Task: estimate the GGA-PBEsol result for tetragonal Ag₂ZnAsS₄ [I4̄2m].
Answer: average volume per atom 21.5 Å³ per atom